Within r2SCAN+U, Ni2CoMoO6 (Cmmm) is found to have a theoretical density of 5.07 g/cc and a formation energy ΔEcp relative to the most competing phases of 301 meV/atom. TlScS2 (P6_3/mmc) was studied in r2SCAN+rVV10, where its theoretical density equals 5.70 g/cc, its formation energy ΔEcp relative to the most competing phases equals -31 meV/atom and its crystal binding energy relative to isolated atoms equals 4.77 eV per atom. Within a learned potential, a-Si–La–O–N (29.5 at.% Si, 6.9 at.% La, 52.2 at.% O and 11.4 at.% N) is found to have a mass per unit volume of 3.257 g/cc, a number density of 70.462 atoms/nm³ and an average cation coordination number of 4.524. Within r2SCAN+rVV10, α-anhydrous cadmium sulfate is found to have a theoretical density of 4.82 g/cc, a formation energy ΔEcp relative to the most competing phases of -111 meV/atom and a crystal binding energy relative to isolated atoms of 4.22 eV per atom. Measurements on CdSO4 (Pmn21) find a density of 4.69 g/cm³ (293 K). Within r2SCAN+rVV10, MoNSeO7 (P2_1/c) is found to have a theoretical density of 3.53 g/cc, a formation energy ΔEcp relative to the most competing phases of 24 meV/atom and a crystal binding energy relative to isolated atoms of 4.45 eV per atom. CsRbGa2TaO5(AsO4) (P2_1) was studied in r2SCAN meta-GGA, where its theoretical density equals 5.23 g/cc, its formation energy ΔEcp relative to the most competing phases equals 23 meV/atom and its crystal binding energy relative to isolated atoms equals 5.11 eV per atom. Within r2SCAN+rVV10, InGaAlSb3 (Imm2) is found to have a theoretical density of 5.21 g/cc, a formation energy ΔEcp relative to the most competing phases of 13 meV/atom and a crystal binding energy relative to isolated atoms of 3.17 eV per atom. a-Al–Y–Hf–Sc–O (12.1 at.% Al, 11.3 at.% Y, 11 at.% Hf, 3.4 at.% Sc and 62.2 at.% O) was studied in r2SCAN+rVV10 (remark: a learned potential made the glass), where its density (d) equals 5.940 g/cc, its tensile modulus equals 132.008 GPa, its average cation coordination number equals 5.814, its average distance between bonded atoms equals 2.101 Å and its E_form equals -3.630 eV per atom. SrGe7N10 (Pc) was studied in r2SCAN+rVV10, where its theoretical density equals 4.92 g/cc, its formation energy ΔEcp relative to the most competing phases equals 42 meV/atom and its crystal binding energy relative to isolated atoms equals 4.67 eV per atom. Ti5MoAl2 (P-4m2) was studied in DFT (PBEsol), where its theoretical density equals 5.09 g/cc, its formation energy ΔEcp relative to the most competing phases equals 82 meV/atom and its DOS at EF equals 1.71 per eV per atom. Within r2SCAN+rVV10, amorphous Hf79Ba12Al9 oxide (remark: a learned potential made the glass) is found to have a mass per unit volume of 8.26 g/cc. Sr2AsBr (C2/m) was studied in r2SCAN meta-GGA, where its theoretical density equals 4.124 g/cc, its nearest-neighbor distance averaged over all atoms equals 3.143 Å and its mean interatomic distance between arsenic and its 6 nearest neighbouring atoms equals 3.065 Å.